| Compound | Symmetry | Functional | Result |
|---|---|---|---|
| ordered Si₀.₅Ge₀.₂₅Sn₀.₂₅ | P3m1 | DFT-r2SCAN | unit cell volume (4 atoms) 96.95 Å³ |
| CsTaB₂O₆ | Cc | r²SCAN+rVV10 | unit cell volume 569.2 Å³; number of atoms in the cell 40 |
| CdZn5SSe5 | Cm | rev-vdW-DF2 | unit cell volume (Z = 2) 572.6 Å³ |
| BiFe₃O₆ | C2/c | r²SCAN+U+rVV10 | unit cell volume 497.6 Å³; number of formula units Z 4 |